DFT results

CoPtNi₄ (Cmmm, no. 65) was studied in DFT (PBEsol), where its net magnetic moment equals 4.71 μB per formula unit.
Cu6Zn3Sn3Se4S8 (Cm) was studied in r2SCAN meta-GGA, where its net magnetic moment equals 0.00 μB per formula unit.
La₂PNSe₄ (P2₁, no. 4) was studied in r2SCAN+rVV10, where its net magnetic moment equals 0.00 μB per formula unit.
Within r2SCAN meta-GGA, ZrNbTi2O8 (C222) (remark: another spin order may be lower) is found to have a net magnetic moment of 0.95 μB per formula unit.
Within HSE06+D3, nickel(II) orthosilicate spinel (remark: D3 may have made this false; in its own antiferromagnetic order) is found to have a net magnetic moment of 0.00 μB per formula unit.
Within HSE06 hybrid DFT, HfNbMoS₆ (R3, no. 146) (remark: not the ground state) is found to have a net magnetic moment of 2.98 μB per formula unit.
ZrIr (Cmcm, no. 63) was studied in r2SCAN meta-GGA, where its net magnetic moment equals 0.00 μB per formula unit.
Within DFT (PBEsol), MnFeCo3Ni3 (P-4m2) (remark: another spin order may be lower) is found to have a net magnetic moment of 11.15 μB per formula unit.
YNiGe₂ (Cmcm, no. 63) was studied in r2SCAN meta-GGA, where its net magnetic moment equals 0.00 μB per formula unit.
Within DFT-LDA, Sr₂RuSnO₆ (C2/m, no. 12) (remark: another spin order may be lower) is found to have a net magnetic moment of 2.00 μB per formula unit.
Within r2SCAN meta-GGA, BaCaOsH₆ (F-43m, no. 216) is found to have a net magnetic moment of 0.00 μB per formula unit.
Within vdW-DF-cx, RuCoCuAl (P4mm) (remark: another spin order may be lower) is found to have a net magnetic moment of 1.27 μB per formula unit.
Within r2SCAN meta-GGA, iron thiogermanate (Fe₂GeS₄) (I-42m, no. 121) is found to have a net magnetic moment of 0.00 μB per formula unit.
Co3Te4 (Fd-3m) was studied in r2SCAN meta-GGA (remark: other calculations of this phase find no net moment), where its net magnetic moment equals 1.04 μB per formula unit.
HoCdMnScO₆ (F-43m, no. 216) was studied in r2SCAN+U (remark: 4f moments left out), where its net magnetic moment equals 0.00 μB per formula unit.
LiInSn₂ (P4/mmm, no. 123) was studied in r2SCAN meta-GGA, where its net magnetic moment equals 0.00 μB per formula unit.